First-principles data

Within r2SCAN, amorphous Zr54Cu46 (remark: a learned potential made the glass) is found to have a phonon contribution to the entropy at room temperature of 4.50 k_B per atom and a zero-point energy of 26.6 meV atom⁻¹.
Within r2SCAN, trigonal BaPdPtO6 (space group P312) is found to have a phonon entropy at 50 K of 22.5 J/(mol K), a phonon entropy at 100 K of 61.2 J/(mol K), a phonon entropy at 200 K of 133.2 J/(mol K), a phonon entropy at 298 K of 194.4 J/(mol K), a phonon entropy at 600 K of 329.4 J/(mol K) and a phonon entropy at 1000 K of 439.2 J/(mol K).
orthorhombic NaY(CO3)F2 (space group Pnma) was studied in r2SCAN, where its CV at 50 K equals 28.0 J/(mol K), its CV at 100 K equals 74.4 J/(mol K), its CV at 200 K equals 123.2 J/(mol K), its CV at 298 K equals 145.6 J/(mol K), its CV at 600 K equals 175.2 J/(mol K) and its CV at 1000 K equals 188.8 J/(mol K).
Within r2SCAN+DMFT at 600 K with a fixed double counting, orthorhombic La2FeSn4 (space group Amm2) (double counting: fixed, bands: r2scan, kelvin: 600) is found to have a smaller of the magnetic-ion shares of the valence and conduction band edge states in DMFT, taken as 0 when no gap exists or a wide band sets it of 0.00 % and an electronic heat capacity coefficient by DMFT of 42.7 mJ/(mol K²).
Within r2SCAN, monoclinic MgPd8Ga2 (space group C2/m) is found to have an energy above the convex hull of 30 meV atom⁻¹, a cohesive energy (E_coh) of 4.16 eV per atom, a D(EF) of 0.35 per eV per atom, an unenhanced Sommerfeld coefficient γ of 9.1 mJ/(mol K²) and a ρ of 10.28 g cm⁻³.
Zr2PdCu3In2 (space group P-4m2) was studied in r2SCAN, where its energy above the convex hull equals 0.0 meV atom⁻¹, its cohesive energy (E_coh) equals 4.41 eV per atom, its D(EF) equals 0.24 per eV per atom, its unenhanced Sommerfeld coefficient γ equals 4.56 mJ/(mol K²) and its ρ equals 8.81 g cm⁻³.
tetragonal Zr2IrAl8 (space group P4/mmm) was studied in r2SCAN, where its energy above the convex hull equals 19 meV atom⁻¹, its cohesive energy (E_coh) equals 4.92 eV per atom, its D(EF) equals 0.33 per eV per atom, its unenhanced Sommerfeld coefficient γ equals 8.6 mJ/(mol K²), its ρ equals 5.23 g cm⁻³ and its formation energy with SOC equals -0.620 eV per atom.
Within r2SCAN+rVV10, a-Hf0.6Al0.16Zr0.16La0.08O1.88 (remark: a learned potential made the glass) is found to have a phonon contribution to the entropy at room temperature of 2.36 k_B per atom and a zero-point energy of 69.5 meV atom⁻¹.
Within r2SCAN+rVV10, Ba2I3Br (space group C2/m) is found to have a phonon entropy at 50 K of 79.8 J/(mol K), a phonon entropy at 100 K of 163.8 J/(mol K), a phonon entropy at 200 K of 261.6 J/(mol K), a phonon entropy at 298 K of 320.4 J/(mol K), a phonon entropy at 600 K of 424.2 J/(mol K) and a phonon entropy at 1000 K of 500.4 J/(mol K).
Within r2SCAN, La2AlSi3 (space group Imm2) is found to have an energy above the convex hull of 2 meV atom⁻¹, a cohesive energy (E_coh) of 4.97 eV per atom, a D(EF) of 0.33 per eV per atom, an unenhanced Sommerfeld coefficient γ of 4.68 mJ/(mol K²) and a ρ of 4.80 g cm⁻³.
Within r2SCAN, LaPtAl2Ge (space group I4mm) is found to have an energy above the convex hull of 0.0 meV atom⁻¹, a cohesive energy (E_coh) of 5.18 eV per atom, a D(EF) of 0.25 per eV per atom, an unenhanced Sommerfeld coefficient γ of 2.95 mJ/(mol K²), a ρ of 7.64 g cm⁻³ and a formation energy with SOC of -1.041 eV per atom.
Within r2SCAN+DMFT at 600 K with a fixed double counting, tetragonal ScCo4Al8 (space group I4/mmm) (double counting: fixed, bands: r2scan, kelvin: 600) is found to have a smaller of the magnetic-ion shares of the valence and conduction band edge states in DMFT, taken as 0 when no gap exists or a wide band sets it of 0.00 % and an electronic heat capacity coefficient by DMFT of 22 mJ/(mol K²).
hexagonal Ba3Sr3As4P2 (space group P-62m) was studied in r2SCAN+rVV10, where its CV at 50 K equals 128 J/(mol K), its CV at 100 K equals 224 J/(mol K), its CV at 200 K equals 275 J/(mol K), its CV at 298 K equals 288 J/(mol K), its CV at 600 K equals 296 J/(mol K) and its CV at 1000 K equals 299 J/(mol K).
monoclinic VCoRh (space group Cm) was studied in r2SCAN, where its energy above the convex hull equals 64 meV atom⁻¹, its cohesive energy (E_coh) equals 5.18 eV per atom, its D(EF) equals 0.67 per eV per atom, its unenhanced Sommerfeld coefficient γ equals 4.77 mJ/(mol K²) and its ρ equals 9.38 g cm⁻³.
Within r2SCAN, orthorhombic Mg6PtIn3 (space group Pnnm) is found to have an energy above the convex hull of 60 meV atom⁻¹, a cohesive energy (E_coh) of 2.59 eV per atom, a D(EF) of 0.33 per eV per atom, an unenhanced Sommerfeld coefficient γ of 7.8 mJ/(mol K²), a ρ of 5.17 g cm⁻³ and a formation energy with SOC of -0.267 eV per atom.
Sc2MgAg2Au2In (space group P-4m2) was studied in r2SCAN, where its energy above the convex hull equals 35 meV atom⁻¹, its cohesive energy (E_coh) equals 3.63 eV per atom, its D(EF) equals 0.46 per eV per atom, its unenhanced Sommerfeld coefficient γ equals 8.72 mJ/(mol K²), its ρ equals 9.27 g cm⁻³ and its formation energy with SOC equals -0.555 eV per atom.
orthorhombic Sc2ZrPdCu2Al3 (space group Amm2) was studied in r2SCAN, where its energy above the convex hull equals 20 meV atom⁻¹, its cohesive energy (E_coh) equals 4.65 eV per atom, its D(EF) equals 0.68 per eV per atom, its unenhanced Sommerfeld coefficient γ equals 14.31 mJ/(mol K²) and its ρ equals 5.39 g cm⁻³.
Within r2SCAN with the coupling to phonons, hexagonal Nb3S4 (space group P63/m) (spin-orbit: if heavy) is found to have a Sommerfeld coefficient γ (r2SCAN, SOC-corrected where applicable) of 18.12 mJ/(mol K²). Experiment gives Nb3S4 (P63/m) a Sommerfeld coefficient of 13.58 mJ/(mol K²).
Within r2SCAN+rVV10, Mg3SnTe4 (space group P2/c) is found to have a phonon entropy at 50 K of 55.2 J/(mol K), a phonon entropy at 100 K of 144.0 J/(mol K), a phonon entropy at 200 K of 264.8 J/(mol K), a phonon entropy at 298 K of 340.8 J/(mol K), a phonon entropy at 600 K of 477.6 J/(mol K) and a phonon entropy at 1000 K of 579.2 J/(mol K).
orthorhombic Ba6PS4 (space group Cmcm) was studied in r2SCAN+rVV10, where its energy above the convex hull equals 46 meV atom⁻¹, its cohesive energy (E_coh) equals 4.69 eV per atom, its D(EF) equals 0.20 per eV per atom, its unenhanced Sommerfeld coefficient γ equals 5.3 mJ/(mol K²) and its ρ equals 4.31 g cm⁻³.
orthorhombic YOsB2 (space group Pnma) was studied in r2SCAN, where its energy above the convex hull equals 0.0 meV atom⁻¹, its cohesive energy (E_coh) equals 6.78 eV per atom, its D(EF) equals 0.36 per eV per atom, its unenhanced Sommerfeld coefficient γ equals 3.40 mJ/(mol K²), its ρ equals 10.03 g cm⁻³ and its formation energy with SOC equals -0.619 eV per atom.
HfV2SiC4 (space group P3m1) was studied in PBEsol+DMFT, where its γ equals 9.912 mJ/(mol K²).
Within PET-OMAD-S (machine-learned potential), orthorhombic TiB (space group Pnma) is found to have a lowest zone-centre optic mode frequency (negative when imaginary) of 252.9 1/cm, a linear CTE α_avg (300 K) of 6.480 ×10⁻⁶ K⁻¹, a Grüneisen coefficient at a temperature of 300 K of 1.269, a Cp(300 K) of 35.96 J/(mol K) and a 298.15 K entropy of 28.08 J/(mol K). As measured, TiB (Pnma) has a linear thermal expansion coefficient of 8.6 10⁻⁶/K and a standard entropy of 24.24 J/(mol K) (298 K).
Within r2SCAN, cubic HfOS (space group P213) is found to have a CV at 50 K of 10.8 J/(mol K), a CV at 100 K of 28.8 J/(mol K), a CV at 200 K of 51.6 J/(mol K), a CV at 298 K of 61.8 J/(mol K), a CV at 600 K of 71.1 J/(mol K) and a CV at 1000 K of 73.5 J/(mol K).
Within r2SCAN, orthorhombic LaCuAs2 (space group Fmm2) is found to have an energy above the convex hull of 0.0 meV atom⁻¹, a cohesive energy (E_coh) of 4.39 eV per atom, a D(EF) of 0.17 per eV per atom, an unenhanced Sommerfeld coefficient γ of 1.64 mJ/(mol K²) and a ρ of 6.98 g cm⁻³.
tetragonal Ru2AlGe (space group P4/mmm) was studied in r2SCAN, where its energy above the convex hull equals 2 meV atom⁻¹, its cohesive energy (E_coh) equals 5.53 eV per atom, its D(EF) equals 0.42 per eV per atom, its unenhanced Sommerfeld coefficient γ equals 3.92 mJ/(mol K²) and its ρ equals 9.44 g cm⁻³.
orthorhombic Li4TiO4 (space group Cmcm) was studied in r2SCAN, where its phonon entropy at 50 K equals 3.6 J/(mol K), its phonon entropy at 100 K equals 18.9 J/(mol K), its phonon entropy at 200 K equals 72.9 J/(mol K), its phonon entropy at 298 K equals 127.8 J/(mol K), its phonon entropy at 600 K equals 257.4 J/(mol K) and its phonon entropy at 1000 K equals 365.4 J/(mol K).
Within r2SCAN+rVV10, trigonal BaSr2Bi2 (space group P-3m1) is found to have a phonon entropy at 50 K of 59.5 J/(mol K), a phonon entropy at 100 K of 127.5 J/(mol K), a phonon entropy at 200 K of 208.5 J/(mol K), a phonon entropy at 298 K of 257.0 J/(mol K), a phonon entropy at 600 K of 343.5 J/(mol K) and a phonon entropy at 1000 K of 407.0 J/(mol K).
hexagonal SmRhSn (space group P-62m) was studied in r2SCAN, where its specific heat capacity at room temperature equals 0.204 J/g·K and its electronic contribution to the heat capacity equals 1.5 J/(mol K).
Ti3SiC2 MAX phase was studied in r2SCAN with the coupling to phonons, where its Sommerfeld coefficient γ (r2SCAN, SOC-corrected where applicable) equals 7.14 mJ/(mol K²). Experimentally, it has a Sommerfeld coefficient of 5.208 mJ/(mol K²).
Within r2SCAN, orthorhombic PdInSn (space group Fmmm) is found to have an energy above the convex hull of 70 meV atom⁻¹, a cohesive energy (E_coh) of 3.62 eV per atom, a D(EF) of 0.38 per eV per atom, an unenhanced Sommerfeld coefficient γ of 2.64 mJ/(mol K²), a ρ of 9.15 g cm⁻³ and a formation energy with SOC of -0.364 eV per atom.
monoclinic PdCuGe (space group C2/m) was studied in r2SCAN, where its energy above the convex hull equals 76 meV atom⁻¹, its cohesive energy (E_coh) equals 4.16 eV per atom, its D(EF) equals 0.23 per eV per atom, its unenhanced Sommerfeld coefficient γ equals 1.65 mJ/(mol K²) and its ρ equals 9.33 g cm⁻³.